First-principles data

Calculations on Pd₉Au₂Sn in P4/mmm with r2SCAN meta-GGA yield an elastic constant (C11) of 205 GPa, an elastic constant (C12) of 153 GPa, an elastic constant (C13) of 161 GPa, an elastic constant (C33) of 207 GPa, an elastic constant (C44) of 74.7 GPa and an elastic constant (C66) of 60.2 GPa.

Calculations on MnVP₂O₇ in C2 (at 300 K) with r2SCAN+U yield a lattice thermal conductivity within one 100 nm grain (a) of 2.1 W/(m K), a lattice thermal conductivity within one 100 nm grain (b) of 2.4 W/(m K) and a lattice thermal conductivity within one 100 nm grain (c) of 2.4 W/(m K).

With DFT-LDA, we obtain for Ca4Mn3Zn in Pmm2 (at 3 GPa) a density of states within about 0.2 eV of the Fermi level of 1.093 states/eV per atom, a spin polarisation near the Fermi level of -46.19 % and a largest spin moment on one atom of 3.611 μB.

Calculations on C₂H₂N₆ in P2₁/c with DD-r2SCANH yield a computed band gap of 6.3 eV.